Simulation summary

r²SCAN+rVV10 and r²SCAN predicts that As₄Th₃ (space group I4̄3d, No. 220) has a mean longitudinal polar phonon of 25 meV.